Computed values

Compound	Symmetry	Method	Result
InBF4	Pnma	r²SCAN	shear modulus 4.7 GPa; elastic modulus 13.1 GPa; Poisson's ratio σ 0.38; density 3.62 g cm⁻³; K 18.4 GPa; universal anisotropic index 1.5
KTaMoO6	P3	r²SCAN	shear modulus 24 GPa; elastic modulus 63 GPa
TlGaTe2	I4/mcm	r2SCAN+rVV10	shear modulus 17 GPa; elastic modulus 43 GPa
CaNiSiN	P4/nmm	r²SCAN	shear modulus 64.3 GPa; elastic modulus 165 GPa; Poisson's ratio σ 0.28; density 4.20 g cm⁻³; K 126 GPa; universal anisotropic index 0.34
AgGa(IO3)4	P-1	r2SCAN+rVV10	shear modulus 25.3 GPa; elastic modulus 63.9 GPa; Poisson's ratio σ 0.27; density 5.73 g cm⁻³; K 43.5 GPa; universal anisotropic index 0.85
CaAsP2	P-1	r²SCAN	shear modulus 33 GPa; elastic modulus 82 GPa
Ba2AgBi	Fm-3m	r2SCAN+rVV10	shear modulus 18 GPa; elastic modulus 45 GPa
MgRuCuZn	Pmmm	r²SCAN	shear modulus 70.4 GPa; elastic modulus 180 GPa; Poisson's ratio σ 0.28; density 7.71 g cm⁻³; K 137 GPa; universal anisotropic index 0.84